Simulation summary

According to DFT (r2SCAN), Bi$_2$AgNi (P$\bar{3}$m1) has an ε′(633 nm) of -8.6 and an absorptive part ε$_2$ of the complex permittivity for 633 nm light of 24.
According to r²SCAN+rVV10, ThCs$_2$Cl$_8$ (C2/m) has a ΔE$_{hull}$ of 67 meV atom⁻¹, an atomisation energy per atom of 3.75 eV atom⁻¹, a crystal density of 3.37 g cm⁻³ and a formation energy with SOC of -2.075 eV atom⁻¹.
At the r²SCAN+rVV10 level, Y2MnFeCl2 (P3m1) shows a density of electronic states at ε$_F$ of 0.24 per eV per atom.
According to DFT (r2SCAN), AgFeS2 (I-42d) (at 300 K) has a frequency at 50% cumulative lattice thermal conductivity of 25 cm^-1 and a frequency at 90% cumulative lattice thermal conductivity of 105 cm^-1.
According to r²SCAN+rVV10, Cs$_{2}$LiPaSe$_{4}$ (P2/m) has an average electron effective mass of 8.20 m_0.
At the Boltzmann transport at a constant relaxation time (r²SCAN's bands fitted to HSE06's, with spin-orbit coupling) level, Ag$_2$SrGeS$_4$ (I$\bar{4}$2m) (temperature: 300, bands: hse06, doping: 19) shows a Seebeck coefficient at room temperature and an electron concentration of 10¹⁹ cm⁻³ in the constant relaxation time approximation of -131 μV/K, a transport effective mass at an electron density of 10¹⁹ cm⁻³ and 300 K of 0.24 m_0, a N$_v$*K* (n-type, 10¹⁹ cm⁻³, 300 K) of 1.0, a maximum n-type power factor at room temperature (τ = 10 fs) of 2.0 μW/(cm K²), a (S²σ)_max for electron doping along the highest-PF axis (CRTA, τ = 10 fs, T = 300 K) of 2.3 μW/(cm K²) and a ratio of the maximum n-type power factor along the best axis to the worst-axis power factor at the same carrier concentration and 300 K of 1.7.
At the HSE06+SOC level, hole transport in Y$_4$C$_7$ (P2$_1$/c) shows a maximum S²σ/τ at room temperature of 4.8 ×10¹⁰ W/(m K² s), a maximum S²σ/τ at 600 K of 14 ×10¹⁰ W/(m K² s) and a maximum S²σ/τ at 900 K of 27 ×10¹⁰ W/(m K² s).
At the DFT (r2SCAN) level, Pt$_2$ThAc (R$\bar{3}$m) shows a Th 5f electron count per atom (filled states) of 0.6, an occupied Th 5f band centre relative to E$_F$ of -2.73 eV, a Pt 5d electron count per atom (filled states) of 8.8 and an occupied Pt 5d band centre relative to E$_F$ of -3.89 eV.
At the DFT (r2SCAN) level, Ta$_2$Ca$_3$Na$_2$O$_9$ (R32) shows a static k value of 12.4.
At the DFT (r2SCAN) level, Sn$_3$PS$_4$F$_3$ (R3) shows a highest figure of merit for piezoelectric energy harvesting of 2.1 GPa.
According to DFT (r2SCAN), CsRbK2I4 (P2/m) has a minimum optical phonon frequency ω$_{min}$ at the Γ point (imaginary modes negative) of 25.44 cm^-1, a mean high-frequency relative permittivity of 2.689 and a n$_∞$ (orientational average) of 1.640.
At the r²SCAN+rVV10 level, PbK$_2$Br$_4$ (Cmmm) shows a ΔE$_{hull}$ of 29 meV atom⁻¹, an atomisation energy per atom of 3.12 eV atom⁻¹, a crystal density of 3.68 g cm⁻³ and a formation energy with SOC of -1.525 eV atom⁻¹.